Computed values

compound	theory	remark	result
amorphous 58.1CaO–27.1Al2O3–7.9SiO2–6.9MgO (mol%)	r2SCAN+rVV10	a learned potential made the glass	harmonic heat capacity (100 K) 0.289 J/(g K); harmonic heat capacity (150 K) 0.454 J/(g K); harmonic heat capacity (200 K) 0.583 J/(g K); harmonic heat capacity (250 K) 0.683 J/(g K); harmonic heat capacity (300 K) 0.759 J/(g K); harmonic heat capacity (400 K) 0.861 J/(g K)
amorphous 78ZrO2-22Ta2O5 (mol%)	r2SCAN+rVV10	a learned potential made the glass	harmonic heat capacity (100 K) 0.150 J/(g K); harmonic heat capacity (150 K) 0.231 J/(g K); harmonic heat capacity (200 K) 0.294 J/(g K); harmonic heat capacity (250 K) 0.341 J/(g K); harmonic heat capacity (300 K) 0.376 J/(g K); harmonic heat capacity (400 K) 0.420 J/(g K)
amorphous Ti56Ta18Si14Zr12	r2SCAN	a learned potential made the glass; some cells are partly ordered	harmonic heat capacity (500 K) 0.326 J/(g K); harmonic heat capacity (600 K) 0.329 J/(g K)
amorphous 56ZnO-44SnO2 (mol%)	r2SCAN+rVV10	a learned potential made the glass	harmonic heat capacity (100 K) 0.191 J/(g K); harmonic heat capacity (150 K) 0.277 J/(g K); harmonic heat capacity (200 K) 0.342 J/(g K); harmonic heat capacity (250 K) 0.390 J/(g K); harmonic heat capacity (300 K) 0.424 J/(g K); harmonic heat capacity (400 K) 0.468 J/(g K)
amorphous 90.5In2O3-9.5GeO2 (mol%)	r2SCAN+rVV10	a learned potential made the glass	harmonic heat capacity (100 K) 0.166 J/(g K); harmonic heat capacity (150 K) 0.240 J/(g K); harmonic heat capacity (200 K) 0.295 J/(g K); harmonic heat capacity (250 K) 0.336 J/(g K); harmonic heat capacity (300 K) 0.364 J/(g K); harmonic heat capacity (400 K) 0.399 J/(g K)
amorphous 96.9SiO2-3.1B2O3 (mol%)	r2SCAN+rVV10	a learned potential made the glass	harmonic heat capacity (100 K) 0.261 J/(g K); harmonic heat capacity (150 K) 0.410 J/(g K); harmonic heat capacity (200 K) 0.537 J/(g K); harmonic heat capacity (250 K) 0.645 J/(g K); harmonic heat capacity (300 K) 0.737 J/(g K); harmonic heat capacity (400 K) 0.880 J/(g K)
amorphous Zr79B13Si8	r2SCAN	a learned potential made the glass	harmonic heat capacity (100 K) 0.202 J/(g K); harmonic heat capacity (150 K) 0.250 J/(g K); harmonic heat capacity (200 K) 0.276 J/(g K); harmonic heat capacity (250 K) 0.292 J/(g K); harmonic heat capacity (300 K) 0.302 J/(g K); harmonic heat capacity (400 K) 0.313 J/(g K)
amorphous 54.5HfO2-40.8ZrO2-4.7La2O3 (mol%)	r2SCAN+rVV10	a learned potential made the glass	harmonic heat capacity (100 K) 0.135 J/(g K); harmonic heat capacity (150 K) 0.205 J/(g K); harmonic heat capacity (200 K) 0.259 J/(g K); harmonic heat capacity (250 K) 0.299 J/(g K); harmonic heat capacity (300 K) 0.328 J/(g K); harmonic heat capacity (400 K) 0.364 J/(g K)
amorphous Fe51B32Co17	r2SCAN	a learned potential made the glass	harmonic heat capacity (100 K) 0.220 J/(g K); harmonic heat capacity (150 K) 0.330 J/(g K); harmonic heat capacity (200 K) 0.404 J/(g K); harmonic heat capacity (250 K) 0.453 J/(g K); harmonic heat capacity (300 K) 0.486 J/(g K); harmonic heat capacity (400 K) 0.526 J/(g K)
amorphous Zn79In13Sn8 oxide	r2SCAN+rVV10	a learned potential made the glass	harmonic heat capacity (100 K) 0.215 J/(g K); harmonic heat capacity (150 K) 0.306 J/(g K); harmonic heat capacity (200 K) 0.373 J/(g K); harmonic heat capacity (250 K) 0.422 J/(g K); harmonic heat capacity (300 K) 0.456 J/(g K); harmonic heat capacity (400 K) 0.497 J/(g K)
amorphous 41.8Al2O3-58.2ZrO2 (mol%)	r2SCAN+rVV10	a learned potential made the glass	harmonic heat capacity (500 K) 0.721 J/(g K); harmonic heat capacity (600 K) 0.753 J/(g K)
amorphous Fe59B32Co9	r2SCAN	a learned potential made the glass	harmonic heat capacity (100 K) 0.223 J/(g K); harmonic heat capacity (150 K) 0.332 J/(g K); harmonic heat capacity (200 K) 0.405 J/(g K); harmonic heat capacity (250 K) 0.453 J/(g K); harmonic heat capacity (300 K) 0.487 J/(g K); harmonic heat capacity (400 K) 0.527 J/(g K)
amorphous 34.2Ga2O3-38.9GeO2-26.8WO3 (mol%)	r2SCAN+rVV10	a learned potential made the glass; the cells have voids	harmonic heat capacity (100 K) 0.192 J/(g K); harmonic heat capacity (150 K) 0.275 J/(g K); harmonic heat capacity (200 K) 0.338 J/(g K); harmonic heat capacity (250 K) 0.387 J/(g K); harmonic heat capacity (300 K) 0.425 J/(g K); harmonic heat capacity (400 K) 0.478 J/(g K)
amorphous Fe62B29C9	r2SCAN	a learned potential made the glass	harmonic heat capacity (500 K) 0.587 J/(g K); harmonic heat capacity (600 K) 0.603 J/(g K)
amorphous Sb39Ge17Te44	r2SCAN+rVV10	a learned potential made the glass	harmonic heat capacity (500 K) 0.213 J/(g K); harmonic heat capacity (600 K) 0.214 J/(g K)
amorphous La0.61Al0.29Ba0.1O0.866N0.389	r2SCAN+rVV10	a learned potential made the glass	harmonic heat capacity (500 K) 0.409 J/(g K); harmonic heat capacity (600 K) 0.420 J/(g K)
amorphous 36.2In2O3-21.3Ga2O3-42.5ZnO (mol%)	r2SCAN+rVV10	a learned potential made the glass	harmonic heat capacity (100 K) 0.189 J/(g K); harmonic heat capacity (150 K) 0.273 J/(g K); harmonic heat capacity (200 K) 0.337 J/(g K); harmonic heat capacity (250 K) 0.383 J/(g K); harmonic heat capacity (300 K) 0.416 J/(g K); harmonic heat capacity (400 K) 0.458 J/(g K)
amorphous Zr67Ti33	r2SCAN	a learned potential made the glass; some cells are partly ordered	harmonic heat capacity (100 K) 0.228 J/(g K); harmonic heat capacity (150 K) 0.274 J/(g K); harmonic heat capacity (200 K) 0.294 J/(g K); harmonic heat capacity (250 K) 0.304 J/(g K); harmonic heat capacity (300 K) 0.310 J/(g K); harmonic heat capacity (400 K) 0.316 J/(g K)
amorphous In67Al33 oxide	r2SCAN+rVV10	a learned potential made the glass	harmonic heat capacity (500 K) 0.503 J/(g K); harmonic heat capacity (600 K) 0.520 J/(g K)
amorphous 39.9Al2O3-60.1CaO (mol%)	r2SCAN+rVV10	a learned potential made the glass	harmonic heat capacity (100 K) 0.283 J/(g K); harmonic heat capacity (150 K) 0.448 J/(g K); harmonic heat capacity (200 K) 0.579 J/(g K); harmonic heat capacity (250 K) 0.681 J/(g K); harmonic heat capacity (300 K) 0.759 J/(g K); harmonic heat capacity (400 K) 0.864 J/(g K)
amorphous 88.3SiO2-11.7Al2O3 (mol%)	r2SCAN+rVV10	a learned potential made the glass	harmonic heat capacity (100 K) 0.262 J/(g K); harmonic heat capacity (150 K) 0.415 J/(g K); harmonic heat capacity (200 K) 0.545 J/(g K); harmonic heat capacity (250 K) 0.654 J/(g K); harmonic heat capacity (300 K) 0.745 J/(g K); harmonic heat capacity (400 K) 0.884 J/(g K)
amorphous C84H16 (mass density 2.822 g cm⁻³)	r2SCAN+rVV10	a learned potential made the glass; the glass is under strong stress	harmonic heat capacity (500 K) 1.30 J/(g K); harmonic heat capacity (600 K) 1.51 J/(g K)
amorphous Ni82B6P6Si6	r2SCAN	a learned potential made the glass	harmonic heat capacity (100 K) 0.237 J/(g K); harmonic heat capacity (150 K) 0.326 J/(g K); harmonic heat capacity (200 K) 0.377 J/(g K); harmonic heat capacity (250 K) 0.407 J/(g K); harmonic heat capacity (300 K) 0.425 J/(g K); harmonic heat capacity (400 K) 0.446 J/(g K)
amorphous 65SiO2-35MgO (mol%)	r2SCAN+rVV10	a learned potential made the glass	harmonic heat capacity (500 K) 1.01 J/(g K); harmonic heat capacity (600 K) 1.06 J/(g K)